Computed values

We ran r2SCAN+rVV10 on a (1̄11)-oriented surface of barium hexafluoroantimonate (BaSb₂F₁₂) (#2) (F-terminated, with half a layer of F, F, Sb, F, 2 F and Ba beneath) and found that its perpendicular relaxation of the outermost fluorine atoms away from the slab's central plane is 0.09 Å.